{"compound": "Ba₂MnPt₃Sb₄", "space_group": "P4̄m2", "method": "r²SCAN+rVV10", "average Bader charge of Ba [e]": 1.29, "average Bader charge of Mn [e]": 0.67, "average Bader charge of Pt [e]": -1.08, "average Bader charge of Sb [e]": 0.00}